Formula  Space group  Method  Result
trigonal Co2Ga3  P-3m1  SevenNet-l3i5 (machine-learned potential)  lowest optical phonon at the zone centre (negative if imaginary) 122.4 cm⁻¹
monoclinic SrCoGe2O6  C2/c  r2SCAN+U  shear modulus 51.3 GPa; Young's modulus 133 GPa; Poisson ratio 0.30; density 5.11 g/cm³; hydrostatic bulk modulus 108 GPa; universal anisotropy index 0.12